Calculated properties

Q: What does r2SCAN shifted to the HSE06 gap give for orthorhombic MgMn2S4 (#74)?
A: The refractive index extrapolated to infinite wavelength is 2.99, the ion-clamped dielectric constant is 8.93, the optical constant n at 589 nm is 3.65, the static electronic birefringence is 0.339, the birefringence Δn at 589 nm is 1.069 and the direct-transition absorption onset at α = 1 × 10⁴ cm⁻¹ is 1.14 eV.

Q: What does r2SCAN shifted to the HSE06 gap give for monoclinic Sr3IO7 (#8)?
A: The refractive index extrapolated to infinite wavelength is 1.80, the ion-clamped dielectric constant is 3.24, the optical constant n at 589 nm is 1.85, the static electronic birefringence is 0.055, the birefringence Δn at 589 nm is 0.086 and the V_d is 19.

Q: What does r2SCAN shifted to the HSE06 gap give for triclinic K2Zn(H2P2O7)2·2H2O (#2)?
A: The refractive index extrapolated to infinite wavelength is 1.52, the ion-clamped dielectric constant is 2.30, the optical constant n at 589 nm is 1.53, the static electronic birefringence is 0.046, the birefringence Δn at 589 nm is 0.047 and the V_d is 86.

Task: estimate the r2SCAN shifted to the HSE06 gap result for cubic Ba2Ge (#225).
Answer: refractive index extrapolated to infinite wavelength 4.08, ion-clamped dielectric constant 16.7, optical constant n at 589 nm 3.49, direct-transition absorption onset at α = 1 × 10⁴ cm⁻¹ 0.37 eV, calculated absorption threshold measured from the band-gap energy 0.02 eV and direct-transition absorption onset at α = 10 × 10⁴ cm⁻¹ 0.69 eV